DFT (r2SCAN) gives FeNbRh₆ (P4/mmm) an energy above hull of 14 meV/atom, a cohesive energy of 5.80 eV/atom, a states at Fermi level of 0.63 per eV per atom, an unenhanced Sommerfeld coefficient of 11.92 mJ/(mol K²) and a density of 11.36 g/cm³. DFT (r2SCAN) predicts that Cr₅CuS₈ (F4̄3m) has an energy above hull of 15 meV/atom, a cohesive energy of 4.16 eV/atom, a states at Fermi level of 0.35 per eV per atom, an unenhanced Sommerfeld coefficient of 11.5 mJ/(mol K²) and a density of 3.91 g/cm³. DFT (r2SCAN) predicts that Cu₂PdPt (R3m) has an energy above hull of 31 meV/atom, a cohesive energy of 4.52 eV/atom, a states at Fermi level of 0.41 per eV per atom, an unenhanced Sommerfeld coefficient of 3.88 mJ/(mol K²), a density of 13.17 g/cm³ and a formation energy with spin-orbit coupling of -0.119 eV/atom. r2SCAN+rVV10 predicts that HfS₆U₂ (C2/m) has an energy above hull of 102 meV/atom, a cohesive energy of 5.83 eV/atom, a states at Fermi level of 0.55 per eV per atom, an unenhanced Sommerfeld coefficient of 11.79 mJ/(mol K²), a density of 6.09 g/cm³ and a formation energy with spin-orbit coupling of -1.705 eV/atom.